Computed values

Crystal & Symmetry & Case & Method & Remark & Calculated Eg [eV] \\
\hline
Ba3TiS5 & I4/mcm & - & HSE & - & 2.2 \\
Ti₂W₂Co₂CuAg & Pm & superlattice with a 1 + 1 repeat & HSE & - & 0.0 \\
Ag₃F₄ & I4/mmm & - & HSE & - & 0.0 \\
NaLuPdO₃ & C2/m & - & HSE & - & 2.3 \\
BeSiN₂ & Pca2₁ & - & HSE & - & 5.8 \\
Tl3Sm2DyS6 & C2/m & - & r2SCAN+rVV10 & 4f levels left out & 1.8 \\
ScPdSn₄ & I4/mcm & - & r²SCAN & - & 0.0 \\
Li₂TaO₃(OH) & I-4 & - & r²SCAN & - & 4.9 \\
HfPb₂GeO₈ & Pmmm & - & CAM-B3LYP & - & 4.4 \\
Nb₃I₇Cl & P3m1 & - & r2SCAN+rVV10 & - & 0.5 \\
LaAmCl₆ & P-6 & - & HSE & - & 2.8 \\
T′-La₂CuO₄ & I4/mmm & - & GGA-PBEsol & - & 0.0 \\